CaMn2Bi2 (P-3m1)
functional: r²SCAN+rVV10
centroid of the Ca-projected phonon DOS: 147 cm-1
centroid of the Mn-projected phonon DOS: 145 cm-1
centroid of the Bi-projected phonon DOS: 79 cm-1

Ba4Th3PuN8 (R-3m)
functional: r²SCAN
Pu–N nearest-neighbor distance: 2.45 angstrom
Th–N nearest-neighbor distance: 2.49 angstrom
Ba–N nearest-neighbor distance: 2.91 angstrom

Y2CoHfO6 (P2_1/c)
functional: r²SCAN+U+rVV10
calculated density: 7.02 g/cm³
formation energy with respect to competing phases: 35 meV per atom

Ag2ZnO4 (I4_1/a)
functional: DFT-LDA
calculated E_gap: 0.77 eV

TaMnIr2 (P4/mmm), spins parallel
functional: r²SCAN+SOC
remark: doubtful
magnetic moment: 0.61 μB per atom

amorphous Se0.5As0.3Ge0.2
functional: HSE
remark: a learned potential made the glass
calculated band gap including tail states: 1.71 eV

CaAg3In3 (Pmmn)
functional: r²SCAN
Ca 3d contribution to N(E_F) in states per eV per Ca atom: 0.30
Ag 4d contribution to N(E_F) in states per eV per Ag atom: 0.042
In 5s contribution to N(E_F) in states per eV per In atom: 0.072
In 5p contribution to N(E_F) in states per eV per In atom: 0.36

amorphous In0.8Al0.11Sn0.09O1.545
functional: r²SCAN+rVV10
remark: a learned potential made the glass
mean Born effective charge of aluminum: 2.85 e
mean Born effective charge of indium: 3.25 e
mean Born effective charge of oxygen: -2.12 e
mean Born effective charge of tin: 3.99 e

C10H24Ga2I6P2 (P-1)
functional: r²SCAN+rVV10 shifted to the HSE06 gap
energy at which direct absorption first reaches 1 per micrometre: 4.34 eV
calculated energy difference ΔE (absorption onset minus band gap): 0.07 eV
energy at which direct absorption first reaches 10 per micrometre: 4.45 eV
α_dir(589 nm): 0.00 per μm
ideal PCE at 0.5 μm absorber thickness (direct transitions only): 0.0 %

La4Fe3In16 (P4/mmm)
functional: r²SCAN
DOS(E_F): 0.41 per eV per atom

KCa4(BO3)3 (Ama2), O vacancy, site 4b at 0.25 0.03 0.59
functional: r²SCAN with HSE06 band edges
remark: further charges may be stable
emission FWHM at 300 K for hole capture in charge state 0: 0.87 eV

ScRhPdPt (Pmmm)
functional: r²SCAN
electric field gradient (EFG) V_zz at palladium nuclei: -4.94 ×10²¹ V/m²
EFG asymmetry parameter η at the Pd site: 0.37
absolute value of the nuclear quadrupole coupling constant of palladium: 78.9 MHz
highest pure quadrupole resonance frequency of palladium: 23.1 MHz

BaMg5Cu2 (Immm)
functional: r²SCAN
λ at the reflectance dip: 400 nm
reflectance at the local minimum of the reflection spectrum: 60 %

BaIr4Sn6 (I-42m)
functional: r²SCAN
N(E_F) with SOC: 0.20 per eV per atom

sinoite (Si2ON2), hydrogen on the nitrogen site (H_N)
functional: r²SCAN with HSE06 band edges
remark: further charges may be stable
ZPL position for electron capture by a center of charge +2: 4.18 eV
reorganisation energy λ for electron capture by a centre of charge +2: 1.58 eV
average phonon energy for electron capture in charge state +2: 68 meV
lower limit of the Huang-Rhys parameter for electron capture at q = +2: 23.0
classical ΔE_b for nonradiative electron capture at charge +2: 1.07 eV
luminescence peak if a centre of charge +2 captures an electron radiatively: 2.60 eV

VW2Mo3 (Cmmm)
functional: r²SCAN
V 3d contribution to N(E_F) in states per eV per V atom: 0.61
W 5d contribution to N(E_F) in states per eV per W atom: 0.30
Mo 4d contribution to N(E_F) in states per eV per Mo atom: 0.34